First-principles data

We ran r2SCAN on CuGeC [C2] and found that its crystallographic density Dx is 5.58 g/cc, its energy above the convex hull of competing phases is 90 meV/atom, its cohesive energy Ec is 5.04 eV per atom and its density of states at the Fermi level is 0.18 per eV per atom.
When Au4PdZr [C2/m] is calculated with r2SCAN, the elastic constant C46 is -16.1 GPa.
When the H_i defect in α-TiY2O5 (in the growth that favours it most) is calculated with r2SCAN with HSE06 band edges, the E_form at the VBM (q = +1) is -2.00 eV and the E_form at the VBM (q = -1) is 5.24 eV.
When TaPNCl7 [P21/c] is calculated with r2SCAN+rVV10, the mh* at 22° from [101] is 5.2 mₑ and the hole eff. mass (b direction) is 9.5 mₑ.
When β-magnesium chloride [P-3m1] is calculated with r2SCAN+rVV10, the energy spacing of the two uppermost valence bands is 0.22 eV.
We ran r2SCAN+rVV10 on amorphous 46La2O3·23.4ZrO2·17.5HfO2·13.1TiO2 (remark: a learned potential made the glass) and found that its k_min(300 K) in the Cahill-Pohl model is 0.80 W m-1 K-1, its high-temperature amorphous limit of thermal conductivity (Cahill–Pohl) is 0.88 W m-1 K-1, its longitudinal speed of sound is 4.79 km/s and its transverse sound speed cT is 2.44 km/s.
We ran r2SCAN+SOC on Ti3Ga5 [Pmmm] and found that its near-Fermi-level density of states (DOS, window half-width ≈ 0.2 eV) is 0.465 states/eV per atom.
When the V_La^0 defect in Mn2La3Sb3O14 [R-3m] (La-rich) is calculated with r2SCAN+U, the E_f is 9.71 eV.